First-principles data

Formula & Symmetry & Theory & Result \\
\hline
Ag2Zn4Ga & C2/m & DFT (r2SCAN) & Ag 4d partial density of states at the Fermi level per eV per Ag atom 0.038; Zn 3d partial density of states at the Fermi level per eV per Zn atom 0.006; Ga 4s partial density of states at the Fermi level per eV per Ga atom 0.050; Ga 4p partial density of states at the Fermi level per eV per Ga atom 0.32 \\
ScRuGa3 intermetallic & #221 & DFT (r2SCAN) & Sc 3d partial density of states at the Fermi level per eV per Sc atom 0.29; Ru 4d partial density of states at the Fermi level per eV per Ru atom 0.44; Ga 4s partial density of states at the Fermi level per eV per Ga atom 0.026; Ga 4p partial density of states at the Fermi level per eV per Ga atom 0.15 \\
Rh3BSb & P-1 & DFT (r2SCAN) & Rh 4d partial density of states at the Fermi level per eV per Rh atom 0.41; B 2p partial density of states at the Fermi level per eV per B atom 0.058; Sb 5s partial density of states at the Fermi level per eV per Sb atom 0.037; Sb 5p partial density of states at the Fermi level per eV per Sb atom 0.16 \\
PdGa2Sn intermetallic & #11 & DFT (r2SCAN) & Pd 4d partial density of states at the Fermi level per eV per Pd atom 0.18; Ga 4s partial density of states at the Fermi level per eV per Ga atom 0.098; Ga 4p partial density of states at the Fermi level per eV per Ga atom 0.26; Sn 5s partial density of states at the Fermi level per eV per Sn atom 0.10; Sn 5p partial density of states at the Fermi level per eV per Sn atom 0.34 \\